1. Y₂CSe (#166): r2SCAN unit cell volume (hexagonal axes, Z = 3) 242.5 Å³
2. W₈Sb₁₆O₄₇S (#1): r²SCANh unit cell volume 1044 Å³, number of atoms in the cell 72
3. W2MoSiC4 (P3m1): PET-OMat-S (machine-learned potential) unit cell volume (Z = 2) 195.7 Å³
4. LiTaO2 (P63/mmc): r²SCAN+rVV10 unit cell volume (Z = 2) 75.04 Å³, volume per atom 9.380 Å³
5. BiLi₃Te₄ (#65): PBEsol unit cell volume 407.4 Å³, number of atoms in the cell 16
6. ZrHfH₄ (#12): PBE unit cell volume (12 atoms) 107.3 Å³, volume per atom 8.943 Å³
7. VNbTaC₂ (#160): PET-OMAD-S (machine-learned potential) unit cell volume (hexagonal axes) 175.7 Å³, number of formula units Z 3, volume per atom 11.71 Å³
8. Sn4PbSeTe4 (Cm): GAM (remark: doubtful: it relaxed to a cell whose proportions differ from the given one's by over 8%) unit cell volume 774.1 Å³, number of atoms in the cell 20, volume per atom 38.71 Å³
9. CoScC₂ (#38): r2SCAN unit cell volume (8 atoms) 83.39 Å³, volume per atom 10.42 Å³
10. IrRu (#51): r²SCAN+rVV10 unit cell volume 55.36 Å³, number of atoms in the cell 4
11. WNb (#65): PBEsol unit cell volume (4 atoms) 65.67 Å³
12. Al₂CuRu (#225): PET-OMAD-S (machine-learned potential) unit cell volume (Z = 4) 207.0 Å³
13. Y₂Si₅ (#2): r2SCAN unit cell volume 1404 Å³, number of atoms in the cell 70, volume per atom 20.06 Å³
14. Ti₃ZrGe₂ (#107): PBEsol unit cell volume 200.5 Å³, number of atoms in the cell 12, volume per atom 16.71 Å³
15. InLiC₁₂ (#191): r2SCAN unit cell volume (14 atoms) 163.4 Å³
16. PtSnTe (Pbca): BEEF-vdW unit cell volume 600.5 Å³, number of formula units Z 8
17. Al₄ZnNiMn₂ (#47): PBE unit cell volume (8 atoms) 106.8 Å³
18. RhLaSi₃ (#107): PET-MAD-S 1.6 (machine-learned potential) unit cell volume (Z = 2) 178.5 Å³, volume per atom 17.85 Å³
19. BaSbO2I (Cmcm): r²SCAN+rVV10 unit cell volume 483.0 Å³, number of formula units Z 4
20. TiMoB (Cmcm): r2SCAN unit cell volume 145.8 Å³, number of formula units Z 4, volume per atom 12.15 Å³
21. Re₂NbTa₂ (#139): r2SCAN unit cell volume (Z = 2) 165.4 Å³
22. 2H-tungsten(IV) selenide: r²SCAN+D3(BJ)-ATM unit cell volume 124.9 Å³, number of formula units Z 2, volume per atom 20.82 Å³
23. C49 TiSi2 (Cmcm): PBEsol unit cell volume (Z = 4) 166.8 Å³, volume per atom 13.90 Å³
24. Zn₂MgO₃ (#186): PBEsol unit cell volume (Z = 2) 141.8 Å³
25. AuRb₂Br (#225): PET-MAD-S 1.6 (machine-learned potential) unit cell volume 571.8 Å³, number of atoms in the cell 16
26. Ni3Fe3O8 (R-3m): r2SCAN unit cell volume (hexagonal axes) 420.8 Å³, number of atoms in the cell 42
27. Al₂Zn₅Ba₆Si₇ (#156): r2SCAN unit cell volume (20 atoms) 525.4 Å³
28. Sc2BiS (R-3m): r2SCAN unit cell volume (hexagonal axes, 12 atoms) 263.3 Å³
29. MgAl2S4 (R-3m): r2SCAN unit cell volume (hexagonal axes) 442.7 Å³, number of atoms in the cell 21, volume per atom 21.08 Å³
30. PdFeTi (#74): PBE (remark: doubtful) unit cell volume (Z = 4) 178.5 Å³, volume per atom 14.87 Å³
31. Al₄PAsSb₂ (#160): PET-OMAD-S (machine-learned potential) unit cell volume (hexagonal axes) 604.3 Å³, number of formula units Z 3
32. C₉H₂₀O₄S₂ (#2): r²SCAN+rVV10 unit cell volume 576.8 Å³, number of atoms in the cell 70